- Bi<sub>2</sub>Dy<sub>4</sub>S<sub>9</sub> (Pnma, No. 62): r2SCAN shifted to the HSE06 gap refractive index at 589 nm (along a) 3.53, refractive index at 589 nm (along b) 3.30, refractive index at 589 nm (along c) 3.33
- XeF<sub>3</sub> (P2<sub>1</sub>/c, No. 14): HISS+SOC (remark: doubtful) electron effective mass 4.11 electron masses
- Mn<sub>4</sub>Y<sub>3</sub>LaSi<sub>4</sub> (P4mm, No. 99): r2SCAN meta-GGA log moment slope with log volume 0.57, hydrostatic bulk modulus 78.6 GPa
- Zr<sub>3</sub>Cd<sub>2</sub>O<sub>8</sub> (C2/m, No. 12), -2.4% uniaxial strain along [001]: DFT (PBEsol) lowest optical phonon at the zone centre (negative if imaginary) 85.58 cm⁻¹, mean electronic relative permittivity 4.566, long-wavelength refractive index (mean over directions) 2.137
- quartz (silicon(IV) oxide) (P3<sub>2</sub>21, No. 154), C<sub>O</sub>–Zr<sub>Si</sub> complex: r2SCAN meta-GGA (remark: C_O–Zr_Si(+2) may not be converged; the host may rearrange around C_O–Zr_Si(+1)) transition level above valence band (+2/+1) 1.53 eV
- Zn<sub>3</sub>Cs<sub>2</sub>SiP<sub>4</sub> (C222, No. 21): r2SCAN meta-GGA energy above hull 0.0 meV/atom, cohesive energy 2.89 eV/atom, density 4.27 g/cm³
- TaZrSi (P4/nmm, No. 129): DFT (PBEsol) phonon-limited resistivity at 300 K 16 μΩ cm
- Al<sub>4</sub>Fe<sub>3</sub>Mn (P4/mmm, No. 123): r2SCAN meta-GGA mean interband ε2 from 800 to 2500 nm 40
- Ga2NP (R3m), +3% biaxial strain in the (0001) plane: SevenNet-0 (machine-learned potential) lowest optical phonon at the zone centre (negative if imaginary) 60.64 cm⁻¹
- La6Ru2Ga (C2/m): r2SCAN meta-GGA bulk modulus 37 GPa
- InAu<sub>3</sub>Sb<sub>2</sub> (I4/mmm, No. 139): r2SCAN meta-GGA electrons per atom (filled shells, Au 5d) 9.6, band centre from the Fermi level (filled shells, Au 5d) -4.72 eV, electrons per atom (filled shells, In 5s) 1.5, band centre from the Fermi level (filled shells, In 5s) -4.96 eV, electrons per atom (filled shells, In 5p) 1.8, band centre from the Fermi level (filled shells, In 5p) -3.74 eV
- Cu2MgSiTe3S (Cm), self-trapped hole: r2SCAN+rVV10 (remark: no self-trapped carrier was found) trapping energy 0.00 eV
- Rb<sub>3</sub>OI (Pm-3m, No. 221): HSE06 hybrid DFT theoretical widest gap near the Fermi level 1.642 eV, theoretical gap between filled and empty levels 1.642 eV
- TlDy<sub>3</sub>S (Pnma, No. 62), (102) face: r2SCAN+rVV10 surface energy 1.3 J/m²
- Sn<sub>2</sub>Co<sub>4</sub>MnTi (P4/mmm, No. 123), 1 + 1 superlattice: DFT-LDA (remark: doubtful: it includes the strain energy of another functional's geometry) formation energy -0.2 eV per atom
- La<sub>2</sub>BaSe<sub>3</sub> (P-3m1, No. 164), +2.4% shear strain between [11-20] and [0001]: r2SCAN meta-GGA density of states within about 0.2 eV of the Fermi level 0.455 states/eV per atom, energy relative to the unstrained cell 2.585 meV/atom, shear stress 1.130 GPa